Simulation summary

Task: estimate the r2SCAN+SOC result for SnPt5Sb (space group P4/mmm).
Answer: cell volume 123.1 Å³ and number of atoms in the cell 7

Q: What does PET-OMAD-S+D3(BJ) (machine-learned potential) give for Zn3Se2Te (space group C222)?
A: The cell volume is 560.8 Å³, the number of atoms in the cell is 24 and the volume per atom is 23.37 Å³.

Q: What does r²SCAN give for BiNaO3 (space group R-3c)?
A: The cell volume (hexagonal axes, Z = 6) is 395.6 Å³ and the volume per atom is 13.19 Å³.

Task: estimate the HSE result for GaTa4Ge (space group I422).
Answer: cell volume 200.8 Å³, number of formula units Z 2 and volume per atom 16.73 Å³

Q: What does GGA-PBE give for GaAuO2 (space group P3m1)?
A: The cell volume is 55.69 Å³ and the number of atoms in the cell is 4.

Task: estimate the GGA-PBEsol result for CaC2-II (space group C2/c).
Answer: cell volume (Z = 4) 187.2 Å³

Q: What does r²SCAN give for LiSbO3 (space group Pnna)?
A: The cell volume is 216.6 Å³ and the number of atoms in the cell is 20.

Q: What does PET-OMat-S (machine-learned potential) give for alpha-SnCsI3?
A: The cell volume is 249.8 Å³, the number of atoms in the cell is 5 and the volume per atom is 49.96 Å³.